Calculated properties

CdZnTe2 [R3m] | PBEsol | conventional cell volume (hexagonal axes, 12 atoms): 378.6 Å³
cubic NaBiTe$_2$ [Fd-3m, #227] | r2SCAN+rVV10 | conventional cell volume (64 atoms): 2056 Å³ | volume per atom: 32.12 Å³
triclinic LiCuMn$_2$O$_4$ [P-1, #2] | PBE | conventional cell volume: 95.94 Å³ | number of atoms in the cell: 8 | volume per atom: 11.99 Å³
rhombohedral MgHg$_3$S$_4$ [R3m, #160] | r2SCAN | conventional cell volume (hexagonal axes): 605.5 Å³ | number of formula units Z: 3
orthorhombic Mo$_2$RuSi [Immm, #71] | r2SCAN | conventional cell volume (Z = 2): 112.3 Å³
tetragonal Cs$_3$PrN$_2$ [P-42$_1$m, #113] | r2SCAN | conventional cell volume (24 atoms): 1438 Å³
tetragonal GeO$_2$ (germanium dioxide) [P4$_3$2$_1$2, #96] | PET-MAD-S 1.6 (machine-learned potential) | conventional cell volume (Z = 4): 176.4 Å³
matlockite-type lead fluoroiodide | HSE06 | conventional cell volume (6 atoms): 174.9 Å³
Mg3As2O8 [P21/c] | PBE | conventional cell volume (26 atoms): 360.2 Å³
cubic LaB$_6$ (lanthanum hexaboride) [Pm-3m, #221] | LDA | conventional cell volume: 69.04 Å³ | number of formula units Z: 1
chalcopyrite AgAlSe2 [I-42d] | B1WC | conventional cell volume (16 atoms): 382.8 Å³
monoclinic Ca$_2$Sc$_2$AlSe$_6$ [C2/m, #12] | PET-MAD-S 1.6 (machine-learned potential) | conventional cell volume: 532.4 Å³ | number of formula units Z: 2
Ba3Sn2 [P4/mbm] | r2SCAN+rVV10 | conventional cell volume (Z = 2): 422.5 Å³ | volume per atom: 42.25 Å³
trigonal Ir$_2$CuAl [P3m1, #156] | PBE | conventional cell volume (Z = 1): 55.66 Å³
HfGa5Al2B4 [P-3m1] | PBEsol | conventional cell volume (Z = 1): 160.9 Å³
orthorhombic V$_3$Nb$_3$Pt$_2$ [Pmm2, #25] | HSE06 | conventional cell volume: 123.4 Å³ | number of atoms in the cell: 8